Computed values

According to DFT-r2SCAN, RhTi2S4 (C2/m) has an energy above hull of 13 meV/atom, a cohesive energy of 5.13 eV/atom, a states at Fermi level of 0.53 per eV per atom, an unenhanced Sommerfeld coefficient of 8.75 mJ/(mol K²) and a density of 4.69 g/cm³.
At the DFT-r2SCAN level, Mg8Ga2Sn (C2/m) shows an energy above hull of 52 meV/atom, a cohesive energy of 2.17 eV/atom, a states at Fermi level of 0.28 per eV per atom, an unenhanced Sommerfeld coefficient of 7.2 mJ/(mol K²), a density of 3.21 g/cm³ and a formation energy with spin-orbit coupling of -0.109 eV/atom.
At the PBEsol+DMFT level, Sc3Ru2Ga (P4/mmm) shows an electronic heat capacity coefficient γ of 8.196 mJ/(mol K²).
At the PET-OMAD-S (machine-learned potential) level, CaMg2Sb2 (P-3m1) shows a lowest optical phonon at the zone centre (negative if imaginary) of 77.16 cm⁻¹, a mean linear thermal expansion coefficient at 300 K of 16.16 10⁻⁶/K, a thermal expansion coefficient across the c axis at 300 K of 10.72 10⁻⁶/K, a thermal expansion coefficient along the c axis at 300 K of 27.04 10⁻⁶/K, a mean Grüneisen parameter at 300 K of 1.356 and a heat capacity at constant pressure at 300 K of 120.70 J/(mol K).
At the DFT-r2SCAN level, Ni5AuAl6 (Cmmm) shows an energy above hull of 47 meV/atom, a cohesive energy of 4.60 eV/atom, a states at Fermi level of 0.34 per eV per atom, an unenhanced Sommerfeld coefficient of 9.7 mJ/(mol K²), a density of 7.25 g/cm³ and a formation energy with spin-orbit coupling of -0.591 eV/atom.
At the r2SCAN+U level, Cu2PtO5 (C2/c) shows an energy above hull of 111 meV/atom, a states at Fermi level of 0.13 per eV per atom, an unenhanced Sommerfeld coefficient of 2.48 mJ/(mol K²), a density of 7.97 g/cm³ and a formation energy with spin-orbit coupling of -0.580 eV/atom.
According to DFT-r2SCAN, MgHf2Co2 (P4/mbm) has an energy above hull of 172 meV/atom, a cohesive energy of 4.94 eV/atom, a states at Fermi level of 0.86 per eV per atom, an unenhanced Sommerfeld coefficient of 10.10 mJ/(mol K²), a density of 9.95 g/cm³ and a formation energy with spin-orbit coupling of -0.167 eV/atom.
According to PBEsol+DMFT, Nb2Ga3 (P-1) has an electronic heat capacity coefficient γ of 5.230 mJ/(mol K²).
According to PBEsol+DMFT, ordered Sr0.5Ca0.5Fe2Ge2 (Cmmm) has an electronic heat capacity coefficient γ of 61.45 mJ/(mol K²).
At the PBEsol+DMFT level, Ta2WNi (P4/mmm) shows an electronic heat capacity coefficient γ of 9.396 mJ/(mol K²).
According to DFT-r2SCAN, VNiGa2 (P4/mmm) has an energy above hull of 40 meV/atom, a cohesive energy of 4.08 eV/atom, a states at Fermi level of 0.33 per eV per atom, an unenhanced Sommerfeld coefficient of 3.12 mJ/(mol K²) and a density of 7.93 g/cm³.
According to DFT-r2SCAN, Y3Zn3Ge2 (Cmcm) has an energy above hull of 64 meV/atom, a cohesive energy of 3.73 eV/atom, a states at Fermi level of 0.43 per eV per atom, an unenhanced Sommerfeld coefficient of 8.16 mJ/(mol K²) and a density of 5.91 g/cm³.